| Formula | Symmetry | System | Theory | Remark | Result | experiment |
|---|---|---|---|---|---|---|
| ZnSe (zinc selenide) | - | pair made of interstitial H and interstitial H | HSE06 | - | (0/2+) level relative to the valence band maximum 0.17 eV; (0/2+) level's depth below the conduction band minimum 2.24 eV | - |
| TeSe₂ | P4₁2₁2 | - | HSE06 | - | computed band gap Eg 1.2 eV | - |
| Ni6GeSb | Pmm2 | - | r2SCAN | - | computed band gap Eg 0.0 eV | - |
| TiCuGe | Pnma | (210) surface, ending in Ge over Ti | r2SCAN | - | surface energy γ 1.5 J m-2 | - |
| ZnBe₂S₃ | Fdd2 | Pm atom occupying a Zn lattice site | r2SCAN with HSE06 band edges | further charges may be stable; 4f levels left out | (0/1+) level relative to the valence band maximum 3.21 eV; (0/1+) level's depth below the conduction band minimum 0.90 eV | - |
| HfNbMn | I4mm | - | r2SCAN | - | C_abs/V of a small sphere in water (400–700 nm) 8.4 μm²/μm³; C_abs/V of a small sphere in water (700–1350 nm) 4.3 μm²/μm³ | - |
| CrPt₃ | I4/mmm | ferromagnetic alignment | PBEsol+SOC | - | density of states N(E) averaged over approximately EF ± 0.4 eV 1.096 states/eV per atom; highest spin moment of any atom 2.192 μB; maximum absolute local orbital moment 0.118 μB | CrPt3 (Pm-3m): ordered moment 2.22 μB (for Cr, 300 K, ordered alloy) |
| ordered Ba₀.₇₅Sr₀.₂₅MoO₄ | P1 | - | r2SCAN | signs depend on the cell's orientation | piezoelectric coefficient e31 0.00 C/m2; piezoelectric coefficient e32 0.04 C/m2; piezoelectric coefficient e33 -0.04 C/m2; piezoelectric coefficient e34 -0.03 C/m2; piezoelectric coefficient e35 -0.04 C/m2; piezoelectric coefficient e36 -0.04 C/m2 | - |
| ordered Ba₀.₅Ca₀.₅AgAs | P3̄m1 | - | PET-MAD-S 1.6 (machine-learned potential) | without LO-TO splitting | highest phonon wavenumber at q = 0 (without LO–TO splitting) 196 cm-1 | - |
| CaAl₂Se₂S₂ | Cccm | - | r2SCAN | - | bulk modulus K 41 GPa | - |
| MoFe14Ga | Cmmm | - | r2SCAN | - | Js 2.11 T; DOS spin polarization at EF -24 % | - |
| ScGaAl | P6̄m2 | - | r2SCAN | - | imaginary dielectric function ε2 (interband only) at 3 eV 19; imaginary dielectric function ε2 (interband only) at 5 eV 8.6 | - |
| YRh₃Sn₂ | P6mm | - | r2SCAN | - | shear modulus G 69.5 GPa; Young's modulus E 178 GPa; Poisson's coefficient ν 0.28; crystallographic density Dx 8.95 g/cm³; bulk modulus of elasticity 133 GPa; universal elastic anisotropy index 0.07 | - |
| CaMgIn | I4/mmm | - | r2SCAN | - | atomic volume 28 Å3/atom | - |
| weberite-type La₃NbO₇ | Pnma | -1.2% isotropic strain within the (100) plane | HSE06 | doubtful | me* 1.67 m_e | - |
| Ho₂S₃ (holmium(III) sulfide) | P2₁/m | - | r2SCAN | - | static dielectric constant κ 15 | - |
| Ga₇Pb₂ | P3̄1m | - | r2SCAN | - | enthalpy of formation 0.2 eV/atom | - |
| Cu2NiF6 | C2/m | - | r2SCAN+U | - | average Bader charge of Cu 1.44 e; average Bader charge of Ni 1.53 e; average Bader charge of F -0.73 e | - |
| Au₃GaSn₂ | I4/mmm | - | r2SCAN | - | hyperbolic bandwidth 0.00 eV; average interband contribution to Im(ε) in the 800–2500 nm range 30 | - |
| SrMnO(BO₃) | Pnma | - | r2SCAN+U | - | average Bader charge of Sr 1.65 e; average Bader charge of Mn 1.83 e; average Bader charge of B 2.40 e; average Bader charge of O -1.47 e | - |
| Hf₂ZrPt₄Sb₄ | I4̄2m | As atom occupying a Sb lattice site, 4e site, x = 0, y = 0, z = 0.27, in the growth limit that most favours the defect | r2SCAN with HSE06 band edges | - | defect formation energy of the 0 charge state for EF at the valence band edge 0.59 eV | - |
| Fm-3m Pt(110) on R3m CsGeI3(11-20) | - | - | r2SCAN+rVV10 | this method failed a lab check: work of separation | W_sep 1.33 J m-2 | - |
| Pd₄PtZn₃ | Pmmm | - | r2SCAN | - | total DOS at the Fermi energy calculated with SOC 0.33 per eV per atom | - |
| C₁₉H₁₉FeN | P2₁ | - | HSE06 | - | computed minimum direct energy gap 4.51 eV; computed band gap in the presence of spin-orbit coupling 4.46 eV | - |